{"formula": "MgAlO(PO4)", "sg": "P21/c", "xc": "r2SCAN", "vib. entropy (50 K) [J/(mol K)]": 4.8, "vib. entropy (100 K) [J/(mol K)]": 23.2, "vib. entropy (200 K) [J/(mol K)]": 69.6, "vib. entropy (298 K) [J/(mol K)]": 113.6, "vib. entropy (600 K) [J/(mol K)]": 219.2, "vib. entropy (1000 K) [J/(mol K)]": 311.2}
{"formula": "BaCa2Sb2", "sg": "P-3m1", "xc": "r2SCAN+rVV10", "vib. entropy (50 K) [J/(mol K)]": 34.5, "vib. entropy (100 K) [J/(mol K)]": 89.5, "vib. entropy (200 K) [J/(mol K)]": 164.5, "vib. entropy (298 K) [J/(mol K)]": 212.0, "vib. entropy (600 K) [J/(mol K)]": 297.5, "vib. entropy (1000 K) [J/(mol K)]": 361.0}
{"formula": "F6LiMnV", "sg": "P4_2nm, #102", "xc": "r2SCAN+U", "vib. entropy (50 K) [J/(mol K)]": 12.6, "vib. entropy (100 K) [J/(mol K)]": 52.2, "vib. entropy (200 K) [J/(mol K)]": 138.6, "vib. entropy (298 K) [J/(mol K)]": 208.8, "vib. entropy (600 K) [J/(mol K)]": 351.9, "vib. entropy (1000 K) [J/(mol K)]": 462.6}
{"formula": "MnC4H4O4·4H2O", "sg": "P-1", "xc": "r2SCAN+U+rVV10", "vib. entropy (50 K) [J/(mol K)]": 28, "vib. entropy (100 K) [J/(mol K)]": 90, "vib. entropy (200 K) [J/(mol K)]": 205, "vib. entropy (298 K) [J/(mol K)]": 302, "vib. entropy (600 K) [J/(mol K)]": 542, "vib. entropy (1000 K) [J/(mol K)]": 770}
{"formula": "H4IN", "sg": "P4/nmm, #129", "xc": "r2SCAN+rVV10", "vib. entropy (50 K) [J/(mol K)]": 18.6, "vib. entropy (100 K) [J/(mol K)]": 43.2, "vib. entropy (200 K) [J/(mol K)]": 81.0, "vib. entropy (298 K) [J/(mol K)]": 108.0, "vib. entropy (600 K) [J/(mol K)]": 162.6, "vib. entropy (1000 K) [J/(mol K)]": 213.6, "measured": "H4IN (cubic, Fm-3m): standard entropy 117 J/(mol K) (298 K)"}
{"formula": "B3Ba3BiO9", "sg": "R-3, #148", "xc": "r2SCAN", "vib. entropy (50 K) [J/(mol K)]": 45, "vib. entropy (100 K) [J/(mol K)]": 131, "vib. entropy (200 K) [J/(mol K)]": 272, "vib. entropy (298 K) [J/(mol K)]": 376, "vib. entropy (600 K) [J/(mol K)]": 598, "vib. entropy (1000 K) [J/(mol K)]": 786}
{"formula": "O4SeSr", "sg": "Cmcm, #63", "xc": "r2SCAN", "vib. entropy (50 K) [J/(mol K)]": 14.4, "vib. entropy (100 K) [J/(mol K)]": 45.6, "vib. entropy (200 K) [J/(mol K)]": 99.0, "vib. entropy (298 K) [J/(mol K)]": 140.4, "vib. entropy (600 K) [J/(mol K)]": 228.0, "vib. entropy (1000 K) [J/(mol K)]": 300.0}
{"formula": "CuRu2(P2O7)2", "sg": "P-1", "xc": "r2SCAN", "vib. entropy (50 K) [J/(mol K)]": 27, "vib. entropy (100 K) [J/(mol K)]": 86, "vib. entropy (200 K) [J/(mol K)]": 218, "vib. entropy (298 K) [J/(mol K)]": 336, "vib. entropy (600 K) [J/(mol K)]": 615, "vib. entropy (1000 K) [J/(mol K)]": 857}
{"formula": "As2Mg2Zn", "sg": "P3m1, #156", "xc": "r2SCAN", "vib. entropy (50 K) [J/(mol K)]": 17.0, "vib. entropy (100 K) [J/(mol K)]": 57.0, "vib. entropy (200 K) [J/(mol K)]": 123.5, "vib. entropy (298 K) [J/(mol K)]": 168.5, "vib. entropy (600 K) [J/(mol K)]": 253.0, "vib. entropy (1000 K) [J/(mol K)]": 316.0}
{"formula": "Ca4Hf4O11", "sg": "Pm, #6", "xc": "r2SCAN", "vib. entropy (50 K) [J/(mol K)]": 28, "vib. entropy (100 K) [J/(mol K)]": 112, "vib. entropy (200 K) [J/(mol K)]": 285, "vib. entropy (298 K) [J/(mol K)]": 428, "vib. entropy (600 K) [J/(mol K)]": 722, "vib. entropy (1000 K) [J/(mol K)]": 954}
{"formula": "As4Hf3NiPd3", "sg": "Pm, #6", "xc": "r2SCAN", "vib. entropy (50 K) [J/(mol K)]": 44, "vib. entropy (100 K) [J/(mol K)]": 143, "vib. entropy (200 K) [J/(mol K)]": 297, "vib. entropy (298 K) [J/(mol K)]": 398, "vib. entropy (600 K) [J/(mol K)]": 585, "vib. entropy (1000 K) [J/(mol K)]": 724}
{"formula": "Cu2GeMnS4", "sg": "Pmn2_1, #31", "xc": "r2SCAN", "vib. entropy (50 K) [J/(mol K)]": 27.2, "vib. entropy (100 K) [J/(mol K)]": 80.8, "vib. entropy (200 K) [J/(mol K)]": 174.4, "vib. entropy (298 K) [J/(mol K)]": 243.2, "vib. entropy (600 K) [J/(mol K)]": 375.2, "vib. entropy (1000 K) [J/(mol K)]": 475.2}